With HSE06+SOC, we obtain for n-type conduction in BaGa4O7 (space group P63/m, no. 176) a Seebeck coefficient at 900 K (doping 1e+18 per cm³) of -493 μV/K, a Seebeck coefficient at 900 K (doping 1e+19 per cm³) of -298 μV/K and a Seebeck coefficient at 900 K (doping 1e+20 per cm³) of -125 μV/K. With r2SCAN+SOC, we obtain for free holes in BiInS2 (space group C2/c, no. 15) (remark: The undoped crystal's own electrons and holes change the coefficient by 10 μV/K or more up to 10²¹ per cm³ at 300 K, up to 10²¹ at 600 K and up to 10²¹ at 900 K, and the second set's often at heavier doping and lower temperature too. Those values, of which some even have their sign reversed, hang on the overlap, and on giving electrons and holes the same relaxation time. r2SCAN can close a real gap. HSE06 gives these bands no gap) a Seebeck coefficient at 900 K (doping 1e+18 per cm³) of -6 μV/K, a Seebeck coefficient at 900 K (doping 1e+19 per cm³) of -6 μV/K and a Seebeck coefficient at 900 K (doping 1e+20 per cm³) of -6 μV/K. With r2SCAN+SOC, we obtain for holes in NbCoSi (space group Pnma) (remark: The undoped crystal's own electrons and holes change the coefficient by 10 μV/K or more up to 10²¹ per cm³ at 300 K, up to 10²¹ at 600 K and up to 10²¹ at 900 K, and the second set's often at heavier doping and lower temperature too. Those values, of which some even have their sign reversed, hang on the overlap, and on giving electrons and holes the same relaxation time) a Seebeck coefficient at 900 K (doping 1e+18 per cm³) of -2 μV/K, a Seebeck coefficient at 900 K (doping 1e+19 per cm³) of -2 μV/K, a Seebeck coefficient at 900 K (doping 1e+20 per cm³) of -1 μV/K and a Seebeck coefficient at 900 K (doping 1e+21 per cm³) of 8 μV/K. With r2SCAN+SOC, we obtain for n-type conduction in LaInS3 (space group Pnma, no. 62) a Seebeck coefficient at 900 K (doping 1e+18 per cm³) of -630 μV/K, a Seebeck coefficient at 900 K (doping 1e+19 per cm³) of -436 μV/K, a Seebeck coefficient at 900 K (doping 1e+20 per cm³) of -241 μV/K and a Seebeck coefficient at 900 K (doping 1e+21 per cm³) of -64 μV/K. With r2SCAN+SOC, we obtain for free holes in KMgSb (space group P4/nmm, no. 129) a Seebeck coefficient at 900 K (doping 1e+18 per cm³) of 653 μV/K, a Seebeck coefficient at 900 K (doping 1e+19 per cm³) of 456 μV/K, a Seebeck coefficient at 900 K (doping 1e+20 per cm³) of 264 μV/K and a Seebeck coefficient at 900 K (doping 1e+21 per cm³) of 110 μV/K. Calculations on free holes in norsethite barium magnesium carbonate (space group R-3c, no. 167) with r2SCAN+SOC yield a Seebeck coefficient at 900 K (doping 1e+18 per cm³) of 775 μV/K, a Seebeck coefficient at 900 K (doping 1e+19 per cm³) of 576 μV/K, a Seebeck coefficient at 900 K (doping 1e+20 per cm³) of 379 μV/K and a Seebeck coefficient at 900 K (doping 1e+21 per cm³) of 191 μV/K. Calculations on n-type conduction in potassium yttrium double tungstate (KYW2O8) (space group C2/c, no. 15) with HSE06+SOC yield a Seebeck coefficient at 900 K (doping 1e+18 per cm³) of -801 μV/K, a Seebeck coefficient at 900 K (doping 1e+19 per cm³) of -602 μV/K, a Seebeck coefficient at 900 K (doping 1e+20 per cm³) of -404 μV/K and a Seebeck coefficient at 900 K (doping 1e+21 per cm³) of -204 μV/K. Calculations on free holes in MgHgSi2P4 (space group I-4, no. 82) with HSE06+SOC yield a Seebeck coefficient at 900 K (doping 1e+18 per cm³) of 785 μV/K, a Seebeck coefficient at 900 K (doping 1e+19 per cm³) of 587 μV/K, a Seebeck coefficient at 900 K (doping 1e+20 per cm³) of 389 μV/K and a Seebeck coefficient at 900 K (doping 1e+21 per cm³) of 193 μV/K. With HSE06+SOC, we obtain for free holes in CuTaO3 (space group Pnma, no. 62) (remark: The holes are so heavy that they may hop rather than move in bands, which the calculation assumes) a Seebeck coefficient at 900 K (doping 1e+18 per cm³) of 878 μV/K, a Seebeck coefficient at 900 K (doping 1e+19 per cm³) of 680 μV/K, a Seebeck coefficient at 900 K (doping 1e+20 per cm³) of 482 μV/K and a Seebeck coefficient at 900 K (doping 1e+21 per cm³) of 283 μV/K. Calculations on n-type conduction in MgHg2S3 (space group Imm2, no. 44) with r2SCAN+SOC yield a Seebeck coefficient at 900 K (doping 1e+18 per cm³) of -392 μV/K, a Seebeck coefficient at 900 K (doping 1e+19 per cm³) of -209 μV/K and a Seebeck coefficient at 900 K (doping 1e+20 per cm³) of -77 μV/K. With HSE06+SOC, we obtain for n-type conduction in Mg2OsH6 (space group Fm-3m, no. 225) a Seebeck coefficient at 900 K (doping 1e+18 per cm³) of -759 μV/K, a Seebeck coefficient at 900 K (doping 1e+19 per cm³) of -561 μV/K, a Seebeck coefficient at 900 K (doping 1e+20 per cm³) of -364 μV/K and a Seebeck coefficient at 900 K (doping 1e+21 per cm³) of -181 μV/K. With HSE06+SOC, we obtain for holes in Pt3Ge (space group I4/mcm) a Seebeck coefficient at 900 K (doping 1e+18 per cm³) of 23 μV/K, a Seebeck coefficient at 900 K (doping 1e+19 per cm³) of 24 μV/K, a Seebeck coefficient at 900 K (doping 1e+20 per cm³) of 34 μV/K and a Seebeck coefficient at 900 K (doping 1e+21 per cm³) of 86 μV/K. Calculations on n-type conduction in tellurium(IV) oxide (TeO2) (space group Ima2, no. 46) with HSE06+SOC yield a Seebeck coefficient at 900 K (doping 1e+18 per cm³) of -700 μV/K, a Seebeck coefficient at 900 K (doping 1e+19 per cm³) of -502 μV/K, a Seebeck coefficient at 900 K (doping 1e+20 per cm³) of -305 μV/K and a Seebeck coefficient at 900 K (doping 1e+21 per cm³) of -127 μV/K. Calculations on n-type conduction in In3VO7 (space group Cmcm, no. 63) with HSE06+SOC yield a Seebeck coefficient at 900 K (doping 1e+18 per cm³) of -759 μV/K, a Seebeck coefficient at 900 K (doping 1e+19 per cm³) of -560 μV/K, a Seebeck coefficient at 900 K (doping 1e+20 per cm³) of -364 μV/K and a Seebeck coefficient at 900 K (doping 1e+21 per cm³) of -177 μV/K. With r2SCAN+SOC, we obtain for free holes in epsilon-indium(II) selenide (remark: The undoped crystal's own electrons and holes change the coefficient by 10 μV/K or more up to 10¹⁸ per cm³ at 900 K, and the second set's often at heavier doping and lower temperature too. Those values hang on the gap, and on giving electrons and holes the same relaxation time. r2SCAN usually makes a gap too narrow. HSE06 gives these bands a gap of 1.13 eV) a Seebeck coefficient at 900 K (doping 1e+18 per cm³) of 514 μV/K, a Seebeck coefficient at 900 K (doping 1e+19 per cm³) of 363 μV/K and a Seebeck coefficient at 900 K (doping 1e+20 per cm³) of 174 μV/K. Calculations on holes in Sr3SiO5 (space group I4/mcm) with r2SCAN+SOC yield a Seebeck coefficient at 900 K (doping 1e+18 per cm³) of 854 μV/K, a Seebeck coefficient at 900 K (doping 1e+19 per cm³) of 656 μV/K, a Seebeck coefficient at 900 K (doping 1e+20 per cm³) of 457 μV/K and a Seebeck coefficient at 900 K (doping 1e+21 per cm³) of 258 μV/K.